DFT results

PET-OMat-S (machine-learned potential) gives YLi3As2 (P-3m1, #164) a lowest optical phonon frequency at Γ (imaginary shown as negative) of 123.3 cm⁻¹.
r2SCAN+rVV10 predicts that Ba4Te3S (Pmmm) has a m_h* (∥ a) of 0.51 m_0, a m_h* along b of 0.85 m_0 and a m_h* along c of 1.1 m_0.